Calculated properties

AgMgIrF6 (P-31c), at 300 K by r2SCAN meta-GGA -> median free path (heat carriers) 8.5 nm, median speed (heat carriers) 1.7 km/s, median lifetime (heat carriers) 5.4 ps
NbAuAl (I4mm) by r2SCAN meta-GGA -> resistivity times mean free path along worst axis 26.5 ×10⁻¹⁶ Ω m²
Ti2NiZn3 (P6/mmm) by r2SCAN meta-GGA -> nearest neighbours (Ni–Zn) 2.40 Å, nearest neighbours (Ti–Zn) 2.78 Å, nearest neighbours (Ti–Ti) 2.79 Å
orthorhombic perovskite YGaO3 by r2SCAN meta-GGA -> highest phonon frequency 676 cm-1, mean phonon frequency 345 cm-1, Debye temperature of the mean phonon frequency 663 K, widest phonon gap 38 cm-1, zero point energy 64.2 meV/atom, isochoric specific heat at 298 K 0.471 J/(g K)
HfTiMnIr (F-43m, cubic) by r2SCAN meta-GGA -> shear modulus 101 GPa, Young's modulus 261 GPa, Poisson ratio 0.29, density 12.9 g/cm³, hydrostatic bulk modulus 211 GPa, universal anisotropy index 0.32
BaCa2Pt (Cmcm, orthorhombic) by r2SCAN meta-GGA -> field gradient Vzz (Ba) -5.75 ×10²¹ V/m², field gradient's asymmetry (Ba) 0.55, quadrupole coupling size (Ba) 32.8 MHz, highest NQR line (Ba) 17.2 MHz, field gradient Vzz (Ca) 1.10 ×10²¹ V/m², field gradient's asymmetry (Ca) 0.25
InAl5N6 (P31m, trigonal) by PET-OMAD-S+D3(BJ) (machine-learned potential) -> volume 11 Å³ per atom
Sr3Mg2Zn9 (Immm, orthorhombic) by r2SCAN meta-GGA -> electrons per atom (filled shells, Zn 3d) 10, band centre from the Fermi level (filled shells, Zn 3d) -7.35 eV
Ca2CdO3 (Immm, orthorhombic) by DFT (PBEsol) -> transverse speed of sound in a polycrystal 3.631 km/s, elastic Debye temperature 508.3 K
orthorhombic Rh2S3 (010) grown on hexagonal SrTa4O11 (10-12) by r2SCAN+rVV10 -> work of separation 0.90 J/m², shortest distance across 2.11 Å, interface dipole 0.21 eV
PtGaTe4 (C2/m, monoclinic) by r2SCAN+rVV10 -> layer work function 5.15 eV, layer thickness between outermost nuclei 3.34 Å, layer spacing in the crystal 5.48 Å, shortest contact between layers 3.36 Å
Ba2CrO3F (P4/nmm) by r2SCAN+U -> formation energy -3.0 eV per atom
K4YNp3S8 (R-3m, rhombohedral) by r2SCAN+rVV10 -> electrons per atom (filled shells, K 3p) 6.0, band centre from the valence band top (filled shells, K 3p) -14.60 eV, electrons per atom (filled shells, Y 4d) 1.7, electrons per atom (filled shells, Np 6d) 1.9, electrons per atom (filled shells, Np 5f) 4.2, band centre from the valence band top (filled shells, Np 5f) -0.70 eV
Ti8C4N3 (C2/m, monoclinic) by DFT (PBEsol) -> bulk modulus 254 GPa
CaIn3Sn2 (Cmmm) by r2SCAN meta-GGA -> width of hyperbolic range 0.00 eV, mean interband ε2 from 800 to 2500 nm 89
Ga2GeO4 (Ama2, orthorhombic) by r2SCAN meta-GGA -> rms displacement along one axis at 0 K (Ga) 0.040 Å, rms displacement along one axis at 0 K (Ge) 0.042 Å, rms displacement along one axis at 0 K (O) 0.062 Å
MgICl (C2/m, monoclinic) by r2SCAN+rVV10 -> hole mass (along b) 0.29 m_e, hole mass (at 15° from [101]) 15 m_e, hole mass (at 24° from c) 27 m_e
Nd2MoO4(SeO3)2 (P-1, triclinic), at 300 K by r2SCAN meta-GGA -> frequency below which heat is carried (50%) 44 cm-1, frequency below which heat is carried (90%) 125 cm-1
Ca6Ni5O15 (P2_1, monoclinic), at 300 K by r2SCAN+U -> frequency below which heat is carried in 100 nm grains (50%) 68 cm-1, frequency below which heat is carried in 100 nm grains (90%) 176 cm-1
tetragonal ThOS (001) grown on rhombohedral Ba3P2O8 (0001) by r2SCAN+rVV10 -> work of separation 0.27 J/m², shortest distance across 3.42 Å, interface dipole 0.43 eV
SrPtAuBi2 (P2_1/m, monoclinic) by r2SCAN+rVV10 -> field gradient Vzz (Sr) 2.81 ×10²¹ V/m², field gradient's asymmetry (Sr) 0.76, quadrupole coupling size (Sr) 20.7 MHz, highest NQR line (Sr) 3.28 MHz
Ga2Ge2As (I4_1/amd, tetragonal) by r2SCAN meta-GGA -> density 5.20 g/cm³, energy above competing phases 52 meV/atom, cohesive energy 3.39 eV/atom, states at Fermi level 0.35 per eV per atom
PrCuSn (P6_3/mmc, hexagonal) by r2SCAN meta-GGA -> electrons per atom (filled shells, Sn 5p) 3.3, band centre from the Fermi level (filled shells, Sn 5p) -2.20 eV
Sc2MgZn3 (P4/mmm) by r2SCAN meta-GGA -> nearest neighbours (Mg–Zn) 2.86 Å, nearest neighbours (Sc–Zn) 2.86 Å